1. wurtzite lanthanum mononitride: r²SCAN calculated minimum direct energy gap 1.76 eV
2. tetragonal BiCuF6 (space group P4_2/m, no. 84): r²SCAN calculated band gap E_g 0.9 eV